When B2 Ce1 Co3 (P6/mmm, hexagonal) is calculated with r²SCAN, the unscreened intraband plasma energy is 2.92 eV, the lowest plasmon energy is 13.72 eV, the opaque-surface solar absorptance α_sol is 43 %, the fraction of daylight transmitted by a 10-nm-thick film is 17 % and the absorptive part ε2 of the interband dielectric function averaged from 800 to 2500 nm is 34.
When LaZr4Se8 (R-3m) is calculated with r²SCAN+rVV10, the unscreened intraband plasma energy is 3.12 eV, the smallest principal value of unscreened ħω_p is 1.25 eV, the lowest plasmon energy is 1.34 eV, the transparency bandwidth above the plasmon resonance is 0.43 eV, the opaque-surface solar absorptance α_sol is 63 % and the fraction of daylight transmitted by a 10-nm-thick film is 41 %.